Simulation summary

| Formula | Space group | Theory | Result |
|---|---|---|---|
| Mg3ZnO4 | C2/m | rigid-ion Morse (force field) | unit cell volume 150.5 Å³; number of atoms in the cell 16; volume per atom 9.406 Å³ |
| Y4ZrN5 | #87 | r2SCAN | unit-cell volume 279.8 Å³; number of formula units Z 2 |
| Cu2AuSbSe4 | #121 | r2SCAN | unit cell volume 383.4 Å³; number of atoms in the cell 16 |
| BiNiSe | #198 | r2SCAN | unit cell volume 240.6 Å³; number of formula units Z 4; volume per atom 20.05 Å³ |
| defect chalcopyrite ZnGa2Te4 | #82 | r2SCANh | conventional cell volume (14 atoms) 429.8 Å³ |
| Zr3Fe3NiGe2 | #189 | r2SCAN | unit cell volume 144.1 Å³; number of formula units Z 1; volume per atom 16.01 Å³ |
| Mg8V5O16 | #12 | r2SCAN | cell volume V 574.8 Å³; number of atoms in the cell 58 |
| Sn4Ge3Si3 | Imm2 | PET-OMat-S (machine-learned potential) | cell volume 548.2 Å³; number of formula units Z 2 |
| CeNi3 | #166 | r2SCAN+rVV10 | unit cell volume (hexagonal axes, 36 atoms) 502.9 Å³ |
| Ti4Mo2BN | #164 | PET-OMat-S (machine-learned potential) | unit cell volume 109.2 Å³; number of atoms in the cell 8 |
| Rb3KS2 | #115 | r2SCAN | unit cell volume 227.3 Å³; number of formula units Z 1; volume per atom 37.89 Å³ |
| CdHgZn2S4 | #156 | MACE-MPA-0 (machine-learned potential) | conventional cell volume (8 atoms) 186.5 Å³ |
| AlGaPbBr6 | #146 | r2SCAN+D3(BJ) | volume of the conventional unit cell (hexagonal axes, 27 atoms) 903.8 Å³ |
| SrZrPt2 | #123 | HSE06 | volume of the unit cell 87.33 Å³; number of formula units Z 1 |
| famatinite-type Cu3AsSe4 | - | AM05 | cell volume V 346.1 Å³; number of formula units Z 2; volume per atom 21.63 Å³ |
| SrTcO3 | #12 | MACE-MPA-0 (machine-learned potential) | unit cell volume 315.7 Å³; number of atoms in the cell 20; volume per atom 15.78 Å³ |